Formula	Symmetry	Theory	Absorption of a small sphere in water (400 to 700 nm) [μm²/μm³]	Absorption of a small sphere in water (700 to 1350 nm) [μm²/μm³]
SrRuIrB2	I-4m2, #119	r²SCAN	13	7.3
Sr2Ir3AgSn4	P-4m2, #115	r²SCAN	28	5.5
TiHg2Cd	P4/mmm, #123	r²SCAN	12	7.4
CaMn3Ge2	P63/mmc, #194	r²SCAN	16	8.2
Li2Pt3Sb2	R3m, #160	r²SCAN	24	5.2
LaCuAl	P21/c, #14	r²SCAN	18	5.7
LaRhIr	Imma, #74	r²SCAN	13	2.7
SrAgGa2	Cmcm, #63	r²SCAN	19	4.5
La3Cu3In	Cmcm	r²SCAN	24	4.5
LuPtSn	P-62m, #189	r²SCAN	13	3.0
Pd8AuP2	C2/m, #12	r²SCAN	19	5.4
Ag6Al5	P1, #1	r²SCAN	13	2.2
cubic NiP2	Pa-3, #205	r²SCAN	5.9	1.4
MnCuSb	F-43m	r²SCAN	9.7	3.1
Yb2Cu4As3	P-62m	r²SCAN	10	5.8
BaZnPb	P63/mmc, #194	r²SCAN	16	4.3
β-Pd2As	-	r²SCAN	18	5.7
Pd3Ge2	Cmcm	r²SCAN	18	5.0
W3Mo5	Im-3m	r²SCAN	9.3	4.8
Ta6RhPt	Pm-3, #200	r²SCAN	9.1	3.1
TaMoIr6	P4/mmm, #123	r²SCAN	6.8	2.7
Y3InTe2	Immm, #71	r2SCAN+rVV10	19	8.2
ordered PdIn0.5Ga0.5	P21, #4	r²SCAN	16	5.4
Y5ZnSe4	I4/m, #87	r²SCAN	28	8.8